DFT results

MnCo₂Zn₄ (R3̄m)
functional: HSE
remark: another spin order may be lower
magnetic moment: 7.70 μB/formula unit

Mo4Cr3N7 (C2/m)
functional: GGA-PBEsol
remark: another spin order may be lower
total spin moment: 7.23 μB/formula unit